compound; space group; system; theory; unit-cell parameter a [Å]; c-axis length [Å]; density [g/cm3]; average distance from each atom to its closest neighbor [Å]; shortest Re nearest-neighbour distance [Å]; largest Re–ligand distance in the first coordination shell [Å]
ordered NbReS2.5Te1.5; P3m1, No. 156; -2% equibiaxial strain in (0001); r²SCAN+D3(BJ); 3.304; 25.46; 7.598; 2.529; 2.366; 2.700